We ran r2SCAN meta-GGA on CdZnBr4 (space group I41cd) and found that its magnetic moment is 0.00 μB/atom. When CsNpBr4 (space group Cmcm) is calculated with r²SCAN+U, the magnetic moment is 0.00 μB/atom. We ran r²SCAN+rVV10 on HoCoGa3Ge (space group I4mm) (remark: 4f moments left out) and found that its magnetic moment is 0.00 μB/atom. When Ti5MnPt6 (space group Immm) is calculated with r2SCAN meta-GGA, the magnetic moment is 0.05 μB/atom. When PbMnWO6 (space group P312) is calculated with DSH, the magnetic moment is 0.33 μB/atom. We ran r2SCAN meta-GGA on Ca2Gd2O5 (space group P-3) and found that its magnetic moment is 0.00 μB/atom. We ran r²SCAN+U on Ca3Cu3(AsO4)4 (space group P21/c) and found that its magnetic moment is 0.04 μB/atom. We ran r²SCAN+U on BaCu2RhF8 (space group C2/m) and found that its magnetic moment is 0.08 μB/atom. We ran r²SCAN+U+rVV10 on NiV2S4 (space group P-3m1) and found that its magnetic moment is 0.00 μB/atom. When HoAl3 (space group R-3m) is calculated with r2SCAN meta-GGA (remark: 4f moments left out), the magnetic moment is 0.00 μB/atom. We ran r2SCAN meta-GGA on Ca2GaSnN3 (space group P21/m) and found that its magnetic moment is 0.00 μB/atom. When CeFeSi2 (space group P-1) is calculated with r2SCAN meta-GGA, the magnetic moment is 0.00 μB/atom. We ran r2SCAN meta-GGA on LiPdPtSb (space group P4/nmm) and found that its magnetic moment is 0.00 μB/atom. When CsBiMn2Br8 (space group R32) is calculated with r²SCAN+U+rVV10, the magnetic moment is 0.00 μB/atom. When GdScCu4 (space group P21/m) is calculated with r2SCAN meta-GGA, the magnetic moment is 1.24 μB/atom. We ran PBEsol+U+SOC on UCu2As2 (space group P-3m1) and found that its magnetic moment is 0.35 μB/atom. We ran DFT-LDA on Ti2CrIr2NiAl2 (space group P-4m2) (on the lattice of Ti2CrIr2NiGa2) and found that its magnetic moment is 0.11 μB/atom. We ran r2SCAN meta-GGA on MnPtO3 (space group R-3) and found that its magnetic moment is 0.00 μB/atom. When CsCl-type TiAu is calculated with r2SCAN meta-GGA (remark: doubtful), the magnetic moment is 0.56 μB/atom. When Rb2PbUTe4 (space group P2/m) is calculated with r²SCAN+rVV10, the magnetic moment is 0.00 μB/atom. We ran BLYP on Fe4Al3 (space group I4/mmm) and found that its magnetic moment is 1.16 μB/atom. When PuCo2 (space group Fd-3m) is calculated with PBEsol+SOC (remark: doubtful), the magnetic moment is 0.99 μB/atom. When NiSbO4 (space group I41md) is calculated with r²SCAN+U, the magnetic moment is 0.17 μB/atom. We ran DFT (PBEsol) on Mg2RhSb3O10(OH)2 (space group P-1) and found that its magnetic moment is 0.00 μB/atom.